Simulation summary

Calculations on NaB$_{15}$ (Imma, orthorhombic) with GGA-PBEsol yield a conventional cell volume of 499.2 Å³ and a number of atoms in the cell of 64.
Calculations on HgTi$_3$C$_2$ (P6$_3$/mmc, hexagonal) with r2SCAN meta-GGA yield a unit cell volume of 158.3 Å³ and a number of formula units Z of 2.
Calculations on TiKI$_3$ (Cmcm, orthorhombic) with GGA-PBE yield a conventional cell volume of 779.0 Å³ and a number of formula units Z of 4.
With r2SCAN meta-GGA, we obtain for SnY$_3$C (Pm$\bar{3}$m, cubic) a unit cell volume (Z = 1) of 116.7 Å³ and a volume per atom of 23.34 Å³.
With r2SCAN meta-GGA, we obtain for Mn$_2$MgLiGeAs (Pmma, orthorhombic) a cell volume (Z = 2) of 209.6 Å³.
With r²SCAN+U, we obtain for Sr2MnHfO6 (I4/m) a volume of the unit cell of 245.4 Å³ and a number of formula units Z of 2.
With r²SCAN+rVV10, we obtain for V$_2$MnBr$_6$ (Pnn2, orthorhombic) a cell volume V of 454.7 Å³ and a number of atoms in the cell of 18.
With GGA-PBEsol, we obtain for LaYGa2O6 (I-42m) a unit cell volume (Z = 2) of 225.1 Å³.
Calculations on IrPt2Sn4 (R-3m) with r2SCAN meta-GGA yield a volume of the conventional unit cell (hexagonal axes, 21 atoms) of 441.4 Å³ and a volume per atom of 21.02 Å³.
Calculations on Sc$_4$SSe$_5$ (C2/m, monoclinic) with PET-OMAD-S (machine-learned potential) yield a unit cell volume of 453.3 Å³ and a number of formula units Z of 2.
With r2SCAN meta-GGA, we obtain for Al$_4$Ru$_3$Li (Im$\bar{3}$m, cubic) a cell volume of 212.2 Å³ and a number of atoms in the cell of 16.
Calculations on WTaN$_2$ (Pmm2, orthorhombic) with r2SCAN meta-GGA yield a cell volume of 125.6 Å³ and a number of formula units Z of 3.
Calculations on Sr2YSc2O6 (I4/mmm) with r2SCAN meta-GGA yield a unit cell volume of 316.8 Å³ and a number of formula units Z of 2.
Calculations on Mn$_4$Se$_3$S$_2$ (C2/m, monoclinic) with r2SCAN meta-GGA yield a unit-cell volume (Z = 2) of 355.9 Å³ and a volume per atom of 19.77 Å³.
Calculations on ZnNiPtSc (F222, orthorhombic) with GGA-PBEsol yield a unit cell volume (Z = 4) of 229.2 Å³.
With HSE06 hybrid DFT, we obtain for RhTa$_3$ (Cmcm, orthorhombic) a unit cell volume (Z = 4) of 267.1 Å³ and a volume per atom of 16.69 Å³.
Calculations on Bi$_3$Y$_4$As (P4/nmm, tetragonal) with r2SCAN meta-GGA yield a volume of the unit cell of 478.1 Å³ and a number of formula units Z of 2.
Calculations on Al$_2$AsP (P$\bar{4}$m2, tetragonal) with revPBE+D3(BJ) yield a conventional cell volume of 84.35 Å³ and a number of atoms in the cell of 4.
With DFT-LDA, we obtain for CdMg$_4$Se$_5$ (R3m, rhombohedral) a cell volume V (hexagonal axes) of 787.6 Å³ and a number of formula units Z of 3.
Calculations on BaPdZnSi2 (I-4m2) with r2SCAN meta-GGA yield a volume of the conventional unit cell (Z = 2) of 200.1 Å³ and a volume per atom of 20.01 Å³.
With r2SCAN meta-GGA, we obtain for Ga$_5$CdFe (Ama2, orthorhombic) a volume of the unit cell of 448.9 Å³ and a number of atoms in the cell of 28.
With r2SCAN meta-GGA, we obtain for Pt$_2$YLa$_2$ (P4/mbm, tetragonal) a cell volume V (10 atoms) of 261.5 Å³ and a volume per atom of 26.15 Å³.
Calculations on BiCsGeS$_4$ (P2$_1$/c, monoclinic) with revPBE+D3 yield a unit-cell volume (28 atoms) of 782.3 Å³.
With PET-OMat-S (machine-learned potential), we obtain for MgSrCu2 (P63/mmc) a volume of the conventional unit cell of 185.0 Å³ and a number of formula units Z of 2.
Calculations on spinel Cr$_2$CoO$_4$ with r²SCAN+U yield a cell volume V (56 atoms) of 582.4 Å³.
With r2SCAN meta-GGA, we obtain for LuCo (R-3m) a unit cell volume (hexagonal axes, 6 atoms) of 113.0 Å³.
With r²SCAN+rVV10, we obtain for BiCa$_2$F (P2$_1$/c, monoclinic) a conventional cell volume (16 atoms) of 419.8 Å³.
Calculations on HgSO$_4$ (Pmn2$_1$, orthorhombic) with r2SCAN meta-GGA yield a unit-cell volume of 154.2 Å³ and a number of atoms in the cell of 12.
With r²SCAN+rVV10, we obtain for NiCu2GeP4 (Cm) a cell volume V of 509.8 Å³ and a number of formula units Z of 4.
With rev-vdW-DF2, we obtain for GeBi$_3$SbTe$_7$ (P3m1, trigonal) a volume of the unit cell of 394.8 Å³ and a number of atoms in the cell of 12.
Calculations on PdLi$_5$ (P$\bar{6}$2m, hexagonal) with HSE06 hybrid DFT yield a conventional cell volume of 97.45 Å³, a number of atoms in the cell of 6 and a volume per atom of 16.24 Å³.
Calculations on NbRuO$_4$ (Cmmm, orthorhombic) with r2SCAN meta-GGA yield a conventional cell volume (12 atoms) of 134.9 Å³ and a volume per atom of 11.24 Å³.